{"formula": "InAsS3", "sg": "Cmc2_1, no. 36", "xc": "rev-vdW-DF2", "cell volume [Å³]": 438.8, "number of formula units Z": 4}
{"formula": "Ag2RuSc3", "sg": "P4/mmm, no. 123", "xc": "r²SCAN", "cell volume [Å³]": 112.0, "number of formula units Z": 1}
{"formula": "Sn2Si3GeN8", "sg": "Pm, no. 6", "xc": "PET-MAD-S 1.6 (machine-learned potential)", "cell volume [Å³]": 174.7, "number of formula units Z": 1}
{"formula": "FeHfAs", "sg": "Pnma, no. 62", "xc": "r²SCAN", "cell volume (Z = 4) [Å³]": 186.1}